DFT results

Crystal, Space group, System, Theory, Bulk modulus [GPa], measured
Mo2FePt9, P4/mmm, on the lattice of Cr2FePt9, r2SCAN, 296, -
In3Bi3Te5Se, Cm, -, PET-OMAD-S (machine-learned potential), 30, -
beta-elemental tin, I4₁/amd, -, r2SCAN, 54, "bulk modulus 58.2 GPa (β, 293 K)"
orthorhombic Sr₂Mg₅Ag₅, Pmmm, -, r2SCAN, 47, -
rhombohedral MgIn₄SnSe₈, R3m, -, r2SCAN+rVV10, 56, -
triclinic In₄Ga₂Bi₃, P-1, -, r2SCAN+rVV10, 37, -
LaPd3Ge, Cmcm, -, r2SCAN, 121, -
Li2TeCl6, P-31m, -, r2SCAN+rVV10, 32, -
orthorhombic HfPSe, Immm, -, r2SCAN, 117, -
MgZr4N5, I4/m, -, r2SCAN, 243, -
trigonal HgP₂, P-3m1, -, r2SCAN+rVV10, 34, -
trigonal YIn₅N₆, P31m, -, r2SCAN, 135, -
tetragonal Sr₂Ni₄Ga₃Si, P-4m2, -, r2SCAN, 86, -
trigonal MgCeCo₂P₂, P-3m1, -, r2SCAN, 136, -
orthorhombic Mg₅Rh₆Sb, Immm, -, r2SCAN, 140, -
tetragonal cuprous aluminum tetrabromide (CuAlBr₄), P-42c, -, r2SCAN+rVV10, 18, -